Simulation summary

## rhombohedral GaInO3 (R-3)
DFT (r2SCAN) results
isochoric heat capacity (50 K): 12.0 J/(mol K)
isochoric heat capacity (100 K): 37.0 J/(mol K)
isochoric heat capacity (200 K): 75.5 J/(mol K)
isochoric heat capacity (298 K): 96.0 J/(mol K)
isochoric heat capacity (600 K): 116.0 J/(mol K)
isochoric heat capacity (1000 K): 121.5 J/(mol K)